Simulation summary

| Crystal | Symmetry | System | Method | Result |
|---|---|---|---|---|
| Sr2CuAgSb2 | P-6m2 | - | r2SCAN+rVV10 shifted to the HSE06 gap | ordinary index n_o at 589 nm (E ⊥ c) 4.63; n (E ∥ c, λ = 589 nm) 3.98 |
| intermetallic YZnSn2 | P4/nmm, no. 129 | (001) in-plane biaxial strain of -0.5% | r2SCAN+SOC | volume per atom 23.1 A^3/atom |